First-principles data

Hf2 P3 Y1 in P-3m1 was studied in DFT (r2SCAN), where its single-crystal elastic constant C11 equals 230 GPa, its single-crystal elastic constant C12 equals 61.7 GPa, its single-crystal elastic constant C13 equals 93.4 GPa, its single-crystal elastic constant C33 equals 203 GPa, its single-crystal elastic constant C44 equals 108 GPa and its single-crystal elastic constant C14 equals 38.3 GPa.
Within DFT (r2SCAN), Ga1 Ni4 Si1 in Pmc21 is found to have a single-crystal elastic constant C44 of 53.5 GPa, a single-crystal elastic constant C55 of 95.4 GPa and a single-crystal elastic constant C66 of 96.2 GPa.
Heusler SmAg2In was studied in DFT (r2SCAN), where its single-crystal elastic constant C11 equals 103 GPa, its single-crystal elastic constant C12 equals 72.6 GPa and its single-crystal elastic constant C44 equals 38.9 GPa.
Within r2SCAN+rVV10, Bi7 Sb3 in R3m is found to have a single-crystal elastic constant C11 of 84.8 GPa, a single-crystal elastic constant C12 of 26.4 GPa, a single-crystal elastic constant C13 of 24.5 GPa, a single-crystal elastic constant C33 of 35.4 GPa, a single-crystal elastic constant C44 of 18.9 GPa and a single-crystal elastic constant C14 of 13.0 GPa.